Ga4RuNi3La2 (P-4m2, No. 115) by r²SCAN → volume 17.6 Å³/atom